Computed values

Cu7Ga (Fm-3m, cubic) was studied in DFT (r2SCAN), where its absorption cross section per unit volume of a small sphere in water from 400 to 700 nm equals 24 μm²/μm³ and its absorption cross section per unit volume of a small sphere in water from 700 to 1350 nm equals 1.4 μm²/μm³.
FeNi (C2/m, monoclinic) was studied in DFT (r2SCAN), where its absorption cross section per unit volume of a small sphere in water from 400 to 700 nm equals 14 μm²/μm³ and its absorption cross section per unit volume of a small sphere in water from 700 to 1350 nm equals 4.9 μm²/μm³.
PaSnN (P4/nmm) was studied in DFT (r2SCAN), where its absorption cross section per unit volume of a small sphere in water from 400 to 700 nm equals 14 μm²/μm³ and its absorption cross section per unit volume of a small sphere in water from 700 to 1350 nm equals 4.6 μm²/μm³.
Within r2SCAN+rVV10, SbY2 (I4/mmm, tetragonal) is found to have an absorption cross section per unit volume of a small sphere in water from 400 to 700 nm of 14 μm²/μm³ and an absorption cross section per unit volume of a small sphere in water from 700 to 1350 nm of 9.1 μm²/μm³.
Within DFT (r2SCAN), AgCe2O2S2 (P-3m1, trigonal) is found to have an absorption cross section per unit volume of a small sphere in water from 400 to 700 nm of 8.8 μm²/μm³ and an absorption cross section per unit volume of a small sphere in water from 700 to 1350 nm of 0.46 μm²/μm³.
Within DFT (r2SCAN), AuEuIn2 (Cmcm, orthorhombic) is found to have an absorption cross section per unit volume of a small sphere in water from 400 to 700 nm of 14 μm²/μm³ and an absorption cross section per unit volume of a small sphere in water from 700 to 1350 nm of 5.3 μm²/μm³.
Within DFT (r2SCAN), HfRu5Si2Zr2 (P4/mbm, tetragonal) is found to have an absorption cross section per unit volume of a small sphere in water from 400 to 700 nm of 8.8 μm²/μm³ and an absorption cross section per unit volume of a small sphere in water from 700 to 1350 nm of 2.2 μm²/μm³.
Within DFT (r2SCAN), Ca2Rh4InGa3 (P-4m2) is found to have an absorption cross section per unit volume of a small sphere in water from 400 to 700 nm of 23 μm²/μm³ and an absorption cross section per unit volume of a small sphere in water from 700 to 1350 nm of 5.2 μm²/μm³.
InPt3Sc2 (P-3m1, trigonal) was studied in DFT (r2SCAN), where its absorption cross section per unit volume of a small sphere in water from 400 to 700 nm equals 29 μm²/μm³ and its absorption cross section per unit volume of a small sphere in water from 700 to 1350 nm equals 3.4 μm²/μm³.
Within DFT (r2SCAN), inverse perovskite OSnYb3 is found to have an absorption cross section per unit volume of a small sphere in water from 400 to 700 nm of 15 μm²/μm³ and an absorption cross section per unit volume of a small sphere in water from 700 to 1350 nm of 5.9 μm²/μm³.
MgNbNi2 (P4/mmm) was studied in DFT (r2SCAN), where its absorption cross section per unit volume of a small sphere in water from 400 to 700 nm equals 16 μm²/μm³ and its absorption cross section per unit volume of a small sphere in water from 700 to 1350 nm equals 4.4 μm²/μm³.
S2Se3Y4 (C2/m, monoclinic) was studied in r2SCAN+rVV10, where its absorption cross section per unit volume of a small sphere in water from 400 to 700 nm equals 6.7 μm²/μm³ and its absorption cross section per unit volume of a small sphere in water from 700 to 1350 nm equals 30 μm²/μm³.
Au4YZr (P4/mmm, tetragonal) was studied in DFT (r2SCAN), where its absorption cross section per unit volume of a small sphere in water from 400 to 700 nm equals 15 μm²/μm³ and its absorption cross section per unit volume of a small sphere in water from 700 to 1350 nm equals 5.1 μm²/μm³.
Within r2SCAN+rVV10, GaS8Zr4 (R-3m, rhombohedral) is found to have an absorption cross section per unit volume of a small sphere in water from 400 to 700 nm of 9.0 μm²/μm³ and an absorption cross section per unit volume of a small sphere in water from 700 to 1350 nm of 4.9 μm²/μm³.
Within DFT (r2SCAN), Al5Ni2Zr (I4/mmm, tetragonal) is found to have an absorption cross section per unit volume of a small sphere in water from 400 to 700 nm of 13 μm²/μm³ and an absorption cross section per unit volume of a small sphere in water from 700 to 1350 nm of 5.3 μm²/μm³.
Within DFT (r2SCAN), CuRh2Sc (P4/mmm, tetragonal) is found to have an absorption cross section per unit volume of a small sphere in water from 400 to 700 nm of 12 μm²/μm³ and an absorption cross section per unit volume of a small sphere in water from 700 to 1350 nm of 5.2 μm²/μm³.